- hexagonal FePdS₂ [P-6m2, hexagonal], under uniaxial strain of -2% in the [0001] direction: PBEsol+DMFT Sommerfeld coefficient γ 11.176 mJ/(mol K²)
- Ir3Ga2Al [P4/mmm]: DFT-r2SCAN energy above the hull (EAH) 12 meV atom⁻¹, atomisation energy per atom 5.73 eV per atom, electronic density of states at the Fermi level N(E_F) 0.24 per eV per atom, band-structure Sommerfeld coefficient γ_band 3.30 mJ/(mol K²), density ρ 15 g/cc, DFT+SOC formation energy -0.599 eV per atom
- trigonal Zn₇Ga₂ [P-31m, trigonal]: DFT-r2SCAN energy above the hull (EAH) 57 meV atom⁻¹, atomisation energy per atom 1.72 eV per atom, electronic density of states at the Fermi level N(E_F) 0.26 per eV per atom, band-structure Sommerfeld coefficient γ_band 5.58 mJ/(mol K²), density ρ 7.31 g/cc
- La15MgIn4 [P4/mmm]: DFT-r2SCAN energy above the hull (EAH) 14 meV atom⁻¹, atomisation energy per atom 3.83 eV per atom, electronic density of states at the Fermi level N(E_F) 1.22 per eV per atom, band-structure Sommerfeld coefficient γ_band 57.4 mJ/(mol K²), density ρ 6.48 g/cc
- tetragonal Ta₄Mo₃Cr [P4/mmm, tetragonal]: DFT-r2SCAN energy above the hull (EAH) 49 meV atom⁻¹, atomisation energy per atom 6.64 eV per atom, electronic density of states at the Fermi level N(E_F) 0.72 per eV per atom, band-structure Sommerfeld coefficient γ_band 13.52 mJ/(mol K²), density ρ 13.61 g/cc, DFT+SOC formation energy -0.122 eV per atom
- cubic HgGa₂O₄ [Fd-3m, cubic]: harmonic phonons in HSE06 (as a correction to r²SCAN's) vibrational contribution to the entropy at T = 298 K at the HSE06 level 150.5 J/(mol K), lattice heat capacity at 298 K from HSE06 harmonic phonons 137.2 J/(mol K), upper-to-lower edge frequency ratio of the lowest phonon band gap (HSE06, 1 if no gap) 1.1, highest zone-centre mode wavenumber from HSE06 neglecting LO/TO splitting 719 cm^-1, HSE06 imaginary soft-mode frequency (most negative value, 0 if none) 0 cm^-1, lowest HSE06 optical phonon frequency at Γ (negative if imaginary) 89 cm^-1
- rhombohedral HfTeH₂ [R3m, rhombohedral]: DFT-PBEsol softest optical mode frequency at q = 0 (negative if unstable) 138.5 cm^-1, orientation-averaged linear thermal expansion coefficient α_L(300 K) 7.848 10⁻⁶/K, CTE perpendicular to c at 300 K 7.718 10⁻⁶/K, c-axis coefficient of thermal expansion (CTE) at 300 K 8.109 10⁻⁶/K, thermodynamic Grüneisen parameter γ_th at 300 K 1.249, C_p at 300 K 61.08 J/(mol K)
- cubic AsTe [Fm-3m, cubic]: r²SCAN+rVV10 entropy of lattice vibrations at 50 K 15.6 J/(mol K), entropy of lattice vibrations at 100 K 40.6 J/(mol K), entropy of lattice vibrations at 200 K 72.2 J/(mol K), entropy of lattice vibrations at 298 K 91.6 J/(mol K), entropy of lattice vibrations at 600 K 126.0 J/(mol K), entropy of lattice vibrations at 1000 K 151.4 J/(mol K)
- MgHf2Sn [P4/mmm]: DFT-r2SCAN softest optical mode frequency at q = 0 (negative if unstable) 123.8 cm^-1, orientation-averaged linear thermal expansion coefficient α_L(300 K) 9.748 10⁻⁶/K, thermodynamic Grüneisen parameter γ_th at 300 K 1.508, C_p at 300 K 98.28 J/(mol K), S(298.15 K) 150.40 J/(mol K)
- hexagonal V₂Mn₁₂P₇ [P-6, hexagonal]: DFT-r2SCAN energy above the hull (EAH) 77 meV atom⁻¹, atomisation energy per atom 3.95 eV per atom, electronic density of states at the Fermi level N(E_F) 0.33 per eV per atom, band-structure Sommerfeld coefficient γ_band 16.2 mJ/(mol K²), density ρ 6.17 g/cc
- orthorhombic SrZr₂NbN₅ [Pnma, orthorhombic]: PET-MAD, harmonic, at constant volume, on a structure that the potential relaxed and DFT didn't harmonic phonon heat capacity at 298 K calculated with a machine-learned potential 173.7 J/(mol K)
- orthorhombic Ca₂ZrO₄ [Pbam, orthorhombic]: DFT-r2SCAN isochoric molar heat capacity at 50 K 14.0 J/(mol K), isochoric molar heat capacity at 100 K 51.8 J/(mol K), isochoric molar heat capacity at 200 K 112.0 J/(mol K), isochoric molar heat capacity at 298 K 139.3 J/(mol K), isochoric molar heat capacity at 600 K 164.5 J/(mol K), isochoric molar heat capacity at 1000 K 170.8 J/(mol K)